Calculated properties

Al3Ho2Ge4 (Cmce) was studied in r2SCAN, where its average Bader volume of Ho equals 16.8 Å3, its average Bader volume of Al equals 9.2 Å3 and its average Bader volume of Ge equals 27.4 Å3.
Within r2SCAN shifted to the HSE06 gap, MgBa2F6 (P21/c) is found to have an index of refraction at 589 nm for light polarized 25° from the c-axis of 1.47, an index of refraction at 589 nm along a principal axis tilted 57° from a of 1.48 and a refractive index along the b axis at 589 nm of 1.48.
KTaO3/SrZr0.75Sn0.25O3 on PbSnO3(001) was studied in a dielectric-dependent hybrid + spin-orbit coupling (remark: this method failed a lab check: barrier for electrons), where its CBO (SrZr0.75Sn0.25O3 relative to KTaO3) equals 2.160 eV.
Within r2SCAN, NiLa4S7 (C2/m) is found to have a C11 of 113 GPa, a C12 of 44.1 GPa, a C13 of 37.3 GPa, a C22 of 121 GPa, a C23 of 60.0 GPa and a C33 of 76.3 GPa.
Ga2Te3 (Cc) was studied in r2SCAN + spin-orbit coupling (remark: The undoped crystal's own electrons and holes change the coefficient by 10 μV/K or more up to 10¹⁸ per cm³ at 900 K, and the second set's often at heavier doping and lower temperature too. Those values hang on the gap, and on giving electrons and holes the same relaxation time. r2SCAN usually makes a gap too narrow. HSE06 gives these bands a gap of 1.15 eV), where its thermoelectric power of the undoped crystal at 600 K equals -89 μV/K and its thermoelectric power of the undoped crystal at 900 K equals -111 μV/K.
Os3Pu2Si (R-3m) was studied in r2SCAN, where its ΔH_f equals -0.35 eV per atom.
Electrons in La3(TeO6)(BO3) (P63) was studied in HSE06 + spin-orbit coupling, where its thermoelectric power at 600 K and a carrier density of 1e+18 cm⁻³ equals -587 μV/K, its thermoelectric power at 600 K and a carrier density of 1e+19 cm⁻³ equals -390 μV/K, its thermoelectric power at 600 K and a carrier density of 1e+20 cm⁻³ equals -202 μV/K and its thermoelectric power at 600 K and a carrier density of 1e+21 cm⁻³ equals -57 μV/K.
Within r2SCAN+rVV10, TlAs4O6Br (P6/mmm) is found to have an effective mass of electrons in the (001) plane of 0.73 m_e and an electron effective mass along [001] of 2.7 m_e.
Within r2SCAN, Np2SrNa2O7 (I4/mmm) is found to have an energy separation to the next valence band of the same spin of 0.65 eV.
Ti3Nb2Fe7 (P-3m1) was studied in r2SCAN, where its density ρ equals 7.20 g/cc, its energy above the convex hull of competing phases equals 95 meV/atom, its atomisation energy per atom equals 5.04 eV per atom and its DOS at the Fermi level equals 0.83 per eV per atom.
Within r2SCAN+U, Cu3LiCs2F12 (R-3m) is found to have a density ρ of 4.43 g/cc and an energy above the convex hull of competing phases of -25 meV/atom.
Within GAM, W4Se5Te3 (P3m1) (+1% uniaxial strain along [1-100]) is found to have a calculated band gap of 0.43 eV.
Interstitial Ti in TiSn7O16 (Immm) was studied in r2SCAN with HSE06 band edges (remark: further charges may be stable), where its 300 K emission peak width (FWHM) for capture of a VBM hole by the +3 charge state equals 0.67 eV.
Within r2SCAN+rVV10, Ag2TeSe (Cm) is found to have a volume per atom of 26.4 Å3/atom.
Co2FeSc3 (P4/mmm) was studied in r2SCAN, where its density ρ equals 5.30 g/cc, its energy above the convex hull of competing phases equals 82 meV/atom and its DOS at the Fermi level equals 0.60 per eV per atom.
Mg2Y3C (Cmmm) was studied in r2SCAN, where its C11 equals 116 GPa, its C12 equals 32.2 GPa, its C13 equals 30.7 GPa, its C22 equals 74.6 GPa, its C23 equals 15.8 GPa and its C33 equals 102 GPa.
Rb2PaI4Br2 (C2/m) was studied in r2SCAN+rVV10, where its average Bader charge of Rb equals 0.86 e, its average Bader charge of Pa equals 2.16 e, its average Bader charge of I equals -0.64 e and its average Bader charge of Br equals -0.67 e.
CdZn3SSe2Te (P1) (uniaxial strain ε = -0.8% along [001]) was studied in r2SCAN, where its energy relative to the unstrained structure equals 0.332 meV/atom and its uniaxial stress (+ tensile, − compressive) equals -0.539 GPa.
Within PET-MAD-S 1.6 (machine-learned potential), Cd4HgSe5 (R3m) (remark: without LO-TO splitting) is found to have a highest optical phonon frequency at Γ of 195 cm⁻¹.
UGaInCl6 (P-31c) was studied in HSE06, where its max. abs. magnetic moment per U atom (within atomic spheres) equals 1.88 μ_B.
Within PBEsol, FePdPt2 (P4/mmm) (-1.5% uniaxial strain along [110]) is found to have a net magnetic moment μ of 1.06 μB per atom.
Within r2SCAN, the (110) surface of A15 V3As (Pm-3n) (ending in As over V and, on the other side, ending in V over V and V) is found to have a mean E_surf of 2.34 J m-2 and a mean direction-averaged surface stress (tensile positive) of 2.7 N/m.
Within r2SCAN+rVV10 with HSE06 band edges, AlInAs2 (100) [zincblende (110)] on a La2O2Te (103) substrate is found to have a VBO (AlInAs2 relative to La2O2Te) of 0.35 eV and a CBO (AlInAs2 relative to La2O2Te) of -0.87 eV.
Within r2SCAN shifted to the HSE06 gap, ThNaON (R-3m) is found to have a calculated absorption onset relative to the band gap of 1.34 eV, a direct absorption edge (α = 10 μm⁻¹) of 4.62 eV, a coefficient of direct absorption for 589 nm light of 0.00 per μm and an ideal solar conversion efficiency of a 0.5 micron thick PV cell without phonon-assisted absorption of 0.7 %.